Calculated properties

crystal  space group  theory  result
Sn2CuIn  P4/mmm  GGA-PBEsol  cell volume V (4 atoms) 88.80 Å³; volume per atom 22.20 Å³
Li2Cd2NP  R3m  SevenNet-0 (machine-learned potential)  cell volume V (hexagonal axes) 290.1 Å³; number of formula units Z 3; volume per atom 16.12 Å³
Pb2SnZn2Te5  R3m  GGA-PBEsol  cell volume V (hexagonal axes) 848.9 Å³; number of atoms in the cell 30; volume per atom 28.30 Å³
Na5(N3)Cl4  C2/m  r²SCAN  cell volume V (24 atoms) 474.5 Å³
HfZr3NbN5  I4mm  r2SCAN+D3(BJ)  cell volume V (20 atoms) 231.8 Å³; volume per atom 11.59 Å³
In7NP6  R3m  r²SCAN  cell volume V (hexagonal axes, 42 atoms) 1017 Å³
SrO2 (strontium dioxide)  I4/mmm  HSEsol  cell volume V (6 atoms) 80.46 Å³; volume per atom 13.41 Å³
ScGa  Pnma  r2SCAN+SOC  cell volume V (Z = 4) 158.6 Å³
ZrSi7  Fm-3m  HSE  cell volume V (32 atoms) 480.9 Å³
Zr2AuAg  P4mm  r2SCAN+SOC  cell volume V (4 atoms) 79.53 Å³; volume per atom 19.88 Å³
Ti3MoCoAl5  P4mm  PET-OMat-S (machine-learned potential)  cell volume V 151.1 Å³; number of formula units Z 1
ScInO3  R-3  GGA-PBEsol  cell volume V (hexagonal axes) 365.3 Å³; number of atoms in the cell 30
MoSn2S6  R-3  DFT-LDA  cell volume V (hexagonal axes) 548.1 Å³; number of atoms in the cell 27
Mo6CoIr  Pm-3  PET-OMat-S (machine-learned potential)  cell volume V 120.1 Å³; number of formula units Z 1
HfSSe  P3m1  PBE+D3(BJ)  cell volume V 68.58 Å³; number of atoms in the cell 3; volume per atom 22.86 Å³
Au3Cu  I4/mmm  HSE  cell volume V (8 atoms) 130.5 Å³; volume per atom 16.32 Å³
Ag2HgSiSe4  Pmn21  r²SCAN  cell volume V 412.9 Å³; number of atoms in the cell 16; volume per atom 25.81 Å³
GeSiO4  Cmmm  PET-OMAD-S (machine-learned potential)  cell volume V (12 atoms) 103.4 Å³
WNbS3Se  Cm  PBE+D3(BJ)  cell volume V (Z = 4) 440.3 Å³
AlCr7O12  P3  r2SCAN+U  cell volume V (40 atoms) 382.0 Å³
HfMo2CN2  I4mm  HSE12s+SOC  cell volume V (12 atoms) 129.6 Å³; volume per atom 10.80 Å³
PaOBrF2  Pnma  r2SCAN+rVV10  cell volume V (Z = 4) 343.0 Å³
HgZnSe2  P3m1  DFT-LDA  cell volume V (4 atoms) 99.35 Å³
YScO3  R32  AM05  cell volume V (hexagonal axes, 30 atoms) 388.3 Å³; volume per atom 12.94 Å³